Simulation summary

Q: What does HSE06 give for orthorhombic zinc indium fluoride (ZnInF<sub>3</sub>) (Cmcm)?
A: The theoretical band gap of the monolayer is 0.77 eV.

Task: estimate the r2SCAN+rVV10 result for rhombohedral yttrium bismuth selenide (YBiSe<sub>3</sub>) (R3m).
Answer: theoretical band gap of the monolayer 1.65 eV and theoretical monolayer direct band gap 1.87 eV

Task: estimate the r2SCAN+rVV10 result for triclinic cesium bismuth copper bromide (CsBi<sub>2</sub>CuBr<sub>8</sub>) (P-1).
Answer: theoretical band gap of the monolayer 1.95 eV, theoretical monolayer direct band gap 1.97 eV and theoretical SOC-included band gap E<sub>g</sub> of the monolayer 1.33 eV

Q: What does HSE06 give for triclinic Mg<sub>3</sub>[BPO<sub>4</sub>(OH)<sub>3</sub>]<sub>2</sub>·6H<sub>2</sub>O (P-1)?
A: The theoretical band gap of the monolayer is 6.16 eV.